Task: estimate the r2SCAN+rVV10 result for melt-quenched amorphous B0.56Ca0.38Al0.06O1.31 (remark: a learned potential made the glass).
Answer: density d 2.72 g/cc